Computed values

Crystal; Space group; Method; Result
half-Heusler ZrCoAs; -; DFT-LDA; frequency of the lowest Γ-point optical mode (negative values denote imaginary frequencies) 227.2 1/cm
LiRh3Pb2; P6/mmm; r2SCAN meta-GGA; "mass density 10.04 g/cm^3; cohesive energy (E_coh) 3.97 eV per atom; electronic density of states at the Fermi level N(EF) 0.80 per eV per atom"
dolomite CaMgC2O6; R-3; GGA-PBEsol; calculated lowest direct band-gap energy E_dir 5.433 eV
Ba3Si2B6O16; P-1; DD-r2SCANH with spin-orbit coupling; DD-r²SCANH Eg(min. direct) − Eg(fundamental) 0.10 eV
Mn7S2Cl10; P-3m1; r2SCAN+U+rVV10; "mass density 3.23 g/cm^3; decomposition energy ΔEd (compound minus competing phases) 1 meV per atom"
(AsH2Cl)(PH2Cl); P1; r2SCAN meta-GGA; "mass density 2.02 g/cm^3; decomposition energy ΔEd (compound minus competing phases) 122 meV per atom; cohesive energy (E_coh) 2.51 eV per atom"
Na2FeO3; Cmc2_1; vdW-DF2; maximum local spin moment 2.773 Bohr magnetons
WMoN2; Pmm2; PET-OMat-S (machine-learned potential); mean atomic volume 10.3 A^3/atom